* Nd13Co18H24 in P4/mmm: r2SCAN (remark: 4f moments left out; the magnetic order is undecided) magnetic moment 32.81 μB per formula unit